At the r2SCAN level, tetragonal Al2TiW2 [P4/mbm, no. 127] shows a unit cell volume (Z = 2) of 153.9 Å³.
At the r2SCAN level, hexagonal LiNaO2 [P6_3/mmc, no. 194] shows a unit cell volume of 80.32 Å³ and a number of formula units Z of 2.
According to LDA, Y3TiO [Pm-3m] (remark: doubtful) has a conventional cell volume of 101.0 Å³ and a number of atoms in the cell of 5.
According to r²SCAN+U, orthorhombic Cu16O24PbSr7 [Pmmm, no. 47] has a unit cell volume (48 atoms) of 637.4 Å³.
At the PBE level, Ga2AsP [P-4m2] shows a unit-cell volume (8 atoms) of 177.9 Å³.
At the r²SCAN+D4 level, monoclinic CsH2O4P [P2_1/m, no. 11] shows a cell volume V of 227.6 Å³ and a number of formula units Z of 2.
According to PBEsol, BaScCuS3 [Cmcm] has a volume of the unit cell of 491.6 Å³ and a number of atoms in the cell of 24.
According to SevenNet-l3i5 (machine-learned potential), tetragonal NaORb5STe [P4mm, no. 99] has a unit cell volume (Z = 1) of 391.4 Å³ and a volume per atom of 43.49 Å³.
According to MACE-MPA-0 (machine-learned potential), Sc4AgGa2In [R-3m] has a cell volume V (hexagonal axes, Z = 3) of 487.7 Å³ and a volume per atom of 20.32 Å³.
According to PBEsol, Na2In2Se3S [Cm] has a cell volume (16 atoms) of 368.3 Å³.
According to r2SCAN, hexagonal Al4N9Zr12 [P-62m, no. 189] has a volume of the unit cell (25 atoms) of 353.5 Å³.
At the MACE-MPA-0 (machine-learned potential) level, rhombohedral LaNiO3 [R-3c, no. 167] shows a cell volume (hexagonal axes, Z = 6) of 356.3 Å³.
According to SevenNet-l3i5 (machine-learned potential), monoclinic Ir3Mn [P2/m, no. 10] has a conventional cell volume of 55.48 Å³, a number of formula units Z of 1 and a volume per atom of 13.87 Å³.
At the HSE06 level, NaBa3Cu2Se3F3 [Pmmn] shows a unit-cell volume (Z = 2) of 525.6 Å³.
According to revTPSS, hexagonal Au5Y [P-62m, no. 189] has a unit-cell volume of 111.1 Å³ and a number of atoms in the cell of 6.
At the r2SCAN level, tetragonal CrNi9Ru2 [P4/mmm, no. 123] shows a unit cell volume of 138.0 Å³ and a number of formula units Z of 1.
At the r2SCAN level, tetragonal In2O6Sr3 [I4/mmm, no. 139] shows a conventional cell volume (22 atoms) of 345.8 Å³ and a volume per atom of 15.72 Å³.
According to PBEsol, Co2NiCu3 [P3m1] has a conventional cell volume of 65.21 Å³, a number of atoms in the cell of 6 and a volume per atom of 10.87 Å³.
At the r²SCAN+rVV10 level, orthorhombic FeP3Ru [Pnma, no. 62] shows a volume of the unit cell (Z = 4) of 263.2 Å³.
At the PBE level, CuAl [Pm-3m] shows a cell volume V of 26.95 Å³ and a number of formula units Z of 1.
At the PBEsol level, monoclinic Cl2HgPb2Te2 [C2/m, no. 12] shows a cell volume V (Z = 2) of 425.4 Å³.
According to vdW-DF-cx, K3B6O10Br [R3m] has a unit-cell volume (hexagonal axes) of 787.8 Å³ and a number of atoms in the cell of 60.
At the r²SCAN+D3(BJ) level, trigonal Pt2Se6V [P-3m1, no. 164] shows a unit-cell volume of 187.8 Å³ and a number of formula units Z of 1.
According to r2SCAN, monoclinic O9Ti4Tl2 [C2/m, no. 12] has a conventional cell volume (60 atoms) of 840.0 Å³.
At the PET-OMat-S (machine-learned potential) level, rhombohedral CdHgTe2 [R3m, no. 160] shows a volume of the unit cell (hexagonal axes) of 440.4 Å³ and a number of atoms in the cell of 12.
According to r2SCAN, monoclinic Ag2GaInSe2Te2 [C2, no. 5] has a cell volume V of 469.3 Å³, a number of atoms in the cell of 16 and a volume per atom of 29.33 Å³.
At the r²SCANh level, rhombohedral NaS2Yb [R-3m, no. 166] shows a volume of the conventional unit cell (hexagonal axes, Z = 3) of 262.1 Å³.
According to PBEsol, trigonal CdPbS3Sn [P3m1, no. 156] has a cell volume V of 137.4 Å³ and a number of atoms in the cell of 6.
According to PBEsol, monoclinic GePdPtSi [Pm, no. 6] has a volume of the unit cell (Z = 2) of 122.9 Å³ and a volume per atom of 15.36 Å³.
According to r2SCAN, KRuAsO6 [P312] has a unit-cell volume (9 atoms) of 130.0 Å³ and a volume per atom of 14.44 Å³.
According to HSE06, orthorhombic AsMo2Sc4Te [Cmmm, no. 65] has a unit-cell volume (16 atoms) of 336.7 Å³ and a volume per atom of 21.04 Å³.
According to CAM-B3LYP, tetragonal AsCd2I [I-42d, no. 122] has a unit cell volume (16 atoms) of 554.8 Å³.